First-principles data

According to r2SCAN+rVV10, K3Ce3UTe8 (R-3m) has an energy above the convex hull of 37 meV atom⁻¹, a cohesive energy of the solid of 4.29 eV per atom and a density ρ of 5.02 g/cm3.
At the r2SCAN level, Rb6UMo4O18 (C2/c) shows an energy above the convex hull of 0.0 meV atom⁻¹, a cohesive energy of the solid of 5.30 eV per atom, a density ρ of 4.27 g/cm3 and a spin-orbit-corrected formation energy per atom of -2.425 eV per atom.
According to r2SCAN+rVV10, C10H10N8 (P21/c) has an energy above the convex hull of 222 meV atom⁻¹, a cohesive energy of the solid of 4.93 eV per atom and a density ρ of 1.57 g/cm3.
At the r2SCAN+rVV10 level, KGa3Cl8 (C2/m) shows an energy above the convex hull of 45 meV atom⁻¹, a cohesive energy of the solid of 3.19 eV per atom and a density ρ of 2.53 g/cm3.
At the r2SCAN level, Tl2SrPu3O12 (C2/m) shows an energy above the convex hull of 96 meV atom⁻¹, a cohesive energy of the solid of 5.09 eV per atom, a density ρ of 7.82 g/cm3 and a spin-orbit-corrected formation energy per atom of -2.389 eV per atom.
According to r2SCAN+rVV10, Rb3ICl2 (P-3m1) has an energy above the convex hull of 15 meV atom⁻¹, a cohesive energy of the solid of 3.17 eV per atom, a density ρ of 3.21 g/cm3 and a spin-orbit-corrected formation energy per atom of -2.072 eV per atom.
According to r2SCAN+rVV10, PaOSeCl (R3m) has an energy above the convex hull of 0.0 meV atom⁻¹, a cohesive energy of the solid of 6.01 eV per atom, a density ρ of 6.90 g/cm3 and a spin-orbit-corrected formation energy per atom of -2.594 eV per atom.
According to r2SCAN+U, BaFe2(P2O7)2 (C2/c) has an energy above the convex hull of 8 meV atom⁻¹ and a density ρ of 3.76 g/cm3.
At the r2SCAN+rVV10 level, ordered Sr0.8Ca0.2Se (I4/mmm) shows an energy above the convex hull of 13 meV atom⁻¹, a cohesive energy of the solid of 4.71 eV per atom and a density ρ of 4.42 g/cm3.
According to r2SCAN, Tl6TeO12 (R-3) has an energy above the convex hull of 0.0 meV atom⁻¹, a cohesive energy of the solid of 3.46 eV per atom, a density ρ of 9.91 g/cm3 and a spin-orbit-corrected formation energy per atom of -0.851 eV per atom.
At the r2SCAN+rVV10 level, SbO2H5Cl6 (C2/c) shows an energy above the convex hull of 0.0 meV atom⁻¹, a cohesive energy of the solid of 3.00 eV per atom, a density ρ of 2.57 g/cm3 and a spin-orbit-corrected formation energy per atom of -1.000 eV per atom.
At the r2SCAN+U level, Pb4CrSb3O13 (R3m) shows an energy above the convex hull of 0.0 meV atom⁻¹, a density ρ of 8.38 g/cm3 and a spin-orbit-corrected formation energy per atom of -1.636 eV per atom.
According to r2SCAN, Mg3(BO3)(OH)3 (P63/m) has an energy above the convex hull of 11 meV atom⁻¹, a cohesive energy of the solid of 5.01 eV per atom and a density ρ of 2.74 g/cm3.
At the r2SCAN+rVV10 level, C30H32N2O8 (P-1) shows an energy above the convex hull of 203 meV atom⁻¹, a cohesive energy of the solid of 4.94 eV per atom and a density ρ of 1.44 g/cm3.
According to r2SCAN, KBa2Al2F11 (I4/mmm) has an energy above the convex hull of 16 meV atom⁻¹, a cohesive energy of the solid of 5.30 eV per atom and a density ρ of 3.86 g/cm3.
According to r2SCAN+rVV10, C2H6O6Zn (P21/c) has an energy above the convex hull of 83 meV atom⁻¹, a cohesive energy of the solid of 4.31 eV per atom and a density ρ of 2.32 g/cm3.
According to r2SCAN, lithium gadolinium tungstate (P2/c) has an energy above the convex hull of 0.0 meV atom⁻¹, a cohesive energy of the solid of 6.41 eV per atom, a density ρ of 7.39 g/cm3 and a spin-orbit-corrected formation energy per atom of -2.712 eV per atom.
According to r2SCAN+rVV10, KAgTeI6 (P312) has an energy above the convex hull of 58 meV atom⁻¹, a cohesive energy of the solid of 2.17 eV per atom, a density ρ of 4.56 g/cm3 and a spin-orbit-corrected formation energy per atom of -0.455 eV per atom.
At the r2SCAN+U level, CrSnRuO6 (P42nm) shows an energy above the convex hull of 39 meV atom⁻¹, a density ρ of 6.22 g/cm3 and a spin-orbit-corrected formation energy per atom of -1.749 eV per atom.
According to r2SCAN+U, Mg2V3O8 (C2/m) has an energy above the convex hull of 51 meV atom⁻¹ and a density ρ of 4.01 g/cm3.
According to r2SCAN+rVV10, PbTcO4Br (C2/m) has an energy above the convex hull of 30 meV atom⁻¹, a cohesive energy of the solid of 4.64 eV per atom, a density ρ of 5.10 g/cm3 and a spin-orbit-corrected formation energy per atom of -1.362 eV per atom.
According to r2SCAN+rVV10, Tl2AtBr (R-3m) has an energy above the convex hull of 28 meV atom⁻¹, a density ρ of 7.31 g/cm3 and a spin-orbit-corrected formation energy per atom of -0.626 eV per atom.
At the r2SCAN+rVV10 level, rubidium lead trichloride (R-3) shows an energy above the convex hull of 60 meV atom⁻¹, a cohesive energy of the solid of 3.33 eV per atom, a density ρ of 3.75 g/cm3 and a spin-orbit-corrected formation energy per atom of -1.695 eV per atom.
At the r2SCAN+U level, Ba2V3F10 (C2/m) shows an energy above the convex hull of 0.0 meV atom⁻¹ and a density ρ of 4.83 g/cm3.
According to r2SCAN, BaZr4(AsO4)6 (R-3) has an energy above the convex hull of 0.0 meV atom⁻¹, a cohesive energy of the solid of 5.48 eV per atom and a density ρ of 3.90 g/cm3.
In experiments on RuSe2 (Pa-3), the cohesive energy is 4.59 eV per atom (heats of formation). In experiments on RuSe2 (pyrite, Pa-3), the density is 8.25 g/cm³. According to r2SCAN+rVV10, ruthenium diselenide (C2/m) has an energy above the convex hull of 139 meV atom⁻¹, a cohesive energy of the solid of 4.44 eV per atom and a density ρ of 6.96 g/cm3.
At the r2SCAN+rVV10 level, Rb2Ag2ZrSe2S2 (C2) shows an energy above the convex hull of 33 meV atom⁻¹, a cohesive energy of the solid of 3.99 eV per atom and a density ρ of 4.59 g/cm3.
At the r2SCAN level, ZnBeS2 (I-42d) shows an energy above the convex hull of 13 meV atom⁻¹, a cohesive energy of the solid of 3.88 eV per atom and a density ρ of 3.42 g/cm3.
At the r2SCAN+rVV10 level, PtSe2Br2 (C2/m) shows an energy above the convex hull of 0.0 meV atom⁻¹, a cohesive energy of the solid of 3.28 eV per atom, a density ρ of 6.90 g/cm3 and a spin-orbit-corrected formation energy per atom of -0.372 eV per atom.
According to r2SCAN+U+rVV10, Rb2FeI4 (P21) has an energy above the convex hull of 0.0 meV atom⁻¹, a density ρ of 4.06 g/cm3 and a spin-orbit-corrected formation energy per atom of -1.158 eV per atom.
Measurements on Ni3Sb4O6F6 (I-43m) find a density of 5.501 g/cm³ (cubic, X-ray density). According to r2SCAN+U, Ni3Sb4O6F6 (I-43m) has an energy above the convex hull of 0.0 meV atom⁻¹, a density ρ of 5.45 g/cm3 and a spin-orbit-corrected formation energy per atom of -1.893 eV per atom.
According to r2SCAN+U, VSb3(PO4)4 (Pm) has an energy above the convex hull of 88 meV atom⁻¹, a density ρ of 4.11 g/cm3 and a spin-orbit-corrected formation energy per atom of -2.142 eV per atom.